Simulation summary

[r2SCAN+U+V (U and V by linear response)] Cs2MgMnF6 [P4/mmm], element: Mn: largest moment of an atom by r2SCAN+U+V = 4.29 μB